First-principles data

RbAlSiO4 in Pna21, F on O's site, site 4a at 0.01 0.41 0.52 / r2SCAN with HSE06 band edges / unpaired electron count at charge +1 0.00 / unpaired electron count at charge 0 1 / unpaired electron count at charge -1 0.00
Tl4ZrTe4 in C2/m / HSE06 / length of lattice vector a 15.27 angstrom / length of lattice vector b 4.341 angstrom / c-axis lattice parameter 11.38 angstrom / ρ_calc 7.366 g/cm3 / mean NN distance 3.032 angstrom / β (conventional cell) 121.9 °
Rb2CaPaS4 in P2/m / r2SCAN+rVV10 / calculated band gap 0.71 eV
Cs2MnCl5Br in I4mm, 120° spin spiral / BLYP / highest spin moment of any atom 2.924 Bohr magnetons / energy relative to the solution from a ferromagnetic initial guess -1.171 meV per Mn atom
Ca3BeN2O in P4/mmm / BLYP / formation enthalpy -1.73 eV atom⁻¹
HfFe6Ge4Si2 in P6/mmm / HSE06 / calculated band gap 0.00 eV
MnCoGe in Pnma, (101) face, terminated by Ge over Mn / r2SCAN / scalar surface stress ½ Tr f (positive if tensile) 0.0 N/m
Ba2Au6Ga in P-3m1 / r2SCAN / shortest Au–Ga bond length 2.71 angstrom / shortest Ba–Au bond length 3.32 angstrom
Bi2S6O21 in P-1, Sn on Bi's site, site 2i at 0.09 0.09 0.27 / r2SCAN+rVV10 with HSE06 band edges / (-/+) level relative to the valence band maximum 2.38 eV / (-/+) level's depth below the conduction band minimum 3.64 eV
CaSi2B2O8 in P-1, T = 300 K / r2SCAN / κ_lat 4.1 W m-1 K-1 / isotope-pure lattice thermal conductivity (LTC) 4.2 W m-1 K-1 / lattice thermal conductivity at a crystallite size of 100 nm 3.5 W m-1 K-1 / phonon thermal diffusivity Dph 1.5 mm²/s / isochoric heat capacity Cv 2.81 MJ/(m³ K) / heat-capacity-weighted relative anharmonic linewidth (% of phonon frequency) 2.8
2H-CuAlO2 in P63/mmc, antimony incorporated on the copper sublattice, 1/8 substitution / LDA+U (remark: doubtful: the moment doesn't fit the electron count, so bands are partly filled on this k-mesh) / cell spin magnetic moment 0.875 Bohr magnetons / highest spin moment of any atom 0.237 Bohr magnetons
CaIrGe3 in I4mm / rev-vdW-DF2 / average DOS within approximately ±0.2 eV of the Fermi level 0.340 states/eV per atom
Mg3IrIn3Ge2 in P-62m / r2SCAN / mean Bader atomic volume of magnesium 7.1 Å3 / mean Bader atomic volume of iridium 29.3 Å3 / mean Bader atomic volume of indium 22.2 Å3 / mean Bader atomic volume of germanium 33.3 Å3
NaY2PaS6 in R3 / r2SCAN+rVV10 / volume 25.4 Å³/atom
BeSiO3 in Ibam / r2SCAN / formation energy relative to the convex hull 28 meV per atom / cohesive energy per atom 6.38 eV atom⁻¹ / ρ_calc 2.69 g/cm3
Y2Rh2Si3 in Cmcm / r2SCAN / ε2 at 3 eV excluding the intraband (Drude) term 13 / ε2 at 5 eV excluding the intraband (Drude) term 9.8
La4B4Cl5 in C2/m / r2SCAN / ε2 at 3 eV excluding the intraband (Drude) term 3.1 / ε2 at 5 eV excluding the intraband (Drude) term 3.1
Cs2K2OAt2 in I4/mmm / PBE0 / softest optical mode frequency at q = 0 (negative if unstable) 27.44 1/cm
Co3Cr4(PO4)6 in P-1 / r2SCAN+U / splitting between the top valence band and the next same-spin band 0.01 eV
CsAg2P2Se6 in P-1 / r2SCAN+rVV10 / mean Bader charge on cesium atoms 0.82 e / mean Bader charge on silver atoms 0.35 e / mean Bader charge on phosphorus atoms 0.45 e / mean Bader charge on selenium atoms -0.40 e
FeF2 in Pa-3, Al substituting for Fe, 1 in 16 / r2SCAN+rVV10 / calculated width of the largest electronic gap close to EF 0.834 eV / calculated HOMO-LUMO gap 0.000 eV
K2ThP2 in P-3m1 / r2SCAN+rVV10 / formation enthalpy -0.90 eV atom⁻¹
CuMg30VO32 in Pmmm / r2SCAN+U / electron effective mass m* 17.00 m_e
SiTe2 in I-42d / r2SCAN / NLO coefficient d_powder 59.4 pm/V / largest nonlinear optical coefficient d with fundamental and second harmonic polarised in the same direction 81.2 pm/V / Miller δ 0.163 pm/V